DFT results

Calculations on Mg5Ta4O15 (P1) with r2SCAN yield a unit-cell volume (Z = 1) of 263.5 Å³.

With SevenNet-l3i5 (machine-learned potential), we obtain for Hf₂TiC₂N (#164) a volume of the conventional unit cell of 69.76 Å³ and a number of formula units Z of 1.